{"compound": "NbPd2Pt", "space_group": "I-4m2, No. 119", "method": "r²SCAN with the RPA's correction", "RPA-corrected mean E_vac for a set of vacancies [eV]": 2.05}